* θ-Al2O3, F–vacancy defect pair (F(O)–V(O)): HSE06 metastable triple donor level (+3/+2) above Ev 3.29 eV, metastable triple donor level (+3/+2) below Ec 3.28 eV, metastable double donor level (+2/+1) above Ev 2.33 eV, metastable double donor level (+2/+1) below Ec 4.23 eV
* hexagonal La2O3, Zr–H defect pair (Zr(La)–H(i)): HSE06 metastable double donor level (+2/+1) above Ev 4.54 eV, metastable double donor level (+2/+1) below Ec 0.77 eV, metastable donor level (+1/0) above Ev 2.18 eV, metastable donor ionization energy (+1/0) 3.13 eV, metastable acceptor ionization energy (0/-1) 4.94 eV, metastable acceptor level (0/-1) below Ec 0.37 eV
* anatase O2Ti (I41/amd, #141), Mg–N defect pair (Mg(Ti)–N(O)): r²SCAN (remark: Mg_Ti–N_O(+5) has rearranged away from the named sites; Mg_Ti–N_O(+5) may not be converged) metastable transition level (+5/+4) above Ev 2.10 eV
* cubic CdTe, In–vacancy defect pair (In(Cd)–V(Te)): HSE06 metastable triple donor level (+3/+2) above Ev 0.46 eV, metastable triple donor level (+3/+2) below Ec 1.05 eV, metastable double donor level (+2/+1) above Ev 0.26 eV, metastable double donor level (+2/+1) below Ec 1.26 eV, metastable acceptor ionization energy (0/-1) 1.17 eV, metastable acceptor level (0/-1) below Ec 0.35 eV
* wurtzite AlN, Ge–Y defect pair (Ge(Al)–Y(Al)): r²SCAN metastable donor level (+1/0) above Ev 4.19 eV
* monoclinic HfO2 (P21/c), Ba on Hf's site next to Ti on Hf's site: HSE06 (remark: the host may rearrange around Ba_Hf–Ti_Hf(0)) metastable acceptor ionization energy (0/-1) 1.85 eV, metastable acceptor level (0/-1) below Ec 3.84 eV
* quartz-type GeO2, Al–Al defect pair (Al(Ge)–Al(Ge)): HSE06 (remark: the host may rearrange around Al_Ge–Al_Ge(0)) metastable acceptor ionization energy (0/-1) 1.47 eV, metastable acceptor level (0/-1) below Ec 4.00 eV
* ordered Hf0.5Zr0.5O2 (Pc, #7), Mg–Sc defect pair (Mg(Hf)–Sc(Hf)), chemically ordered alloy: HSE06 metastable double acceptor level (-1/-2) above Ev 1.95 eV, metastable double acceptor level (-1/-2) below Ec 3.63 eV, metastable triple acceptor level (-2/-3) above Ev 1.38 eV, metastable triple acceptor level (-2/-3) below Ec 4.21 eV
* wurtzite GaN (P63mc), Be on Ga's site next to Cd on Ga's site: r²SCAN metastable acceptor ionization energy (0/-1) 0.17 eV
* alpha-quartz SiO2 (P3221), As on Si's site next to As on Si's site: r²SCAN (remark: the host may rearrange around As_Si–As_Si(-2)) metastable double acceptor level (-1/-2) above Ev 3.98 eV
* GaInO4Zn (P2/m, #10), Sn–vacancy defect pair (Sn(Ga)–V(Ga)), chemically ordered alloy: PBE0 metastable double acceptor level (-1/-2) above Ev 1.67 eV
* monoclinic Ga2O3, C–Li defect pair (C(O)–Li(i)): HSE06 metastable double donor level (+2/+1) above Ev 1.66 eV, metastable double donor level (+2/+1) below Ec 2.53 eV, metastable donor level (+1/0) above Ev 3.78 eV, metastable donor ionization energy (+1/0) 0.40 eV, metastable acceptor ionization energy (0/-1) 2.87 eV, metastable acceptor level (0/-1) below Ec 1.32 eV
* wurtzite BeO, Li–vacancy defect pair (Li(Be)–V(O)): HSE06 (remark: Li_Be–v_O(-3) is lower with its parts further apart) metastable triple acceptor level (-2/-3) above Ev 8.85 eV, metastable triple acceptor level (-2/-3) below Ec 0.73 eV
* monoclinic O2Zr, N–Y defect pair (N(O)–Y(Zr)): HSE06 metastable triple donor level (+3/+2) above Ev 1.91 eV, metastable triple donor level (+3/+2) below Ec 3.30 eV, metastable double donor level (+2/+1) above Ev 1.48 eV, metastable double donor level (+2/+1) below Ec 3.73 eV, metastable donor level (+1/0) above Ev 2.25 eV, metastable donor ionization energy (+1/0) 2.96 eV
* wurtzite OZn, Ag–vacancy defect pair (Ag(Zn)–V(O)): HSE06 metastable donor level (+1/0) above Ev 1.66 eV, metastable donor ionization energy (+1/0) 0.87 eV, metastable acceptor ionization energy (0/-1) 1.62 eV, metastable acceptor level (0/-1) below Ec 0.91 eV
* zinc-blende GaAs (F-43m), Be on Ga's site next to a vacancy of As: HSE06 (remark: the host may rearrange around Be_Ga–v_As(-2)) metastable double acceptor level (-1/-2) above Ev 1.11 eV, metastable double acceptor level (-1/-2) below Ec 0.23 eV
* N2OSi2 (Cmc21, #36), oxygen divacancy (V(O)–V(O)): r²SCAN metastable triple donor level (+3/+2) above Ev -0.54 eV, metastable double donor level (+2/+1) above Ev 0.83 eV, metastable donor level (+1/0) above Ev 0.39 eV
* zincblende AlAs, C–O defect pair (C(As)–O(As)): r²SCAN metastable acceptor ionization energy (0/-1) 1.65 eV, metastable double acceptor level (-1/-2) above Ev 1.57 eV
* hexagonal BN, Be–H defect pair (Be(B)–H(i)): r²SCAN metastable acceptor ionization energy (0/-1) 4.52 eV, metastable double acceptor level (-1/-2) above Ev 2.73 eV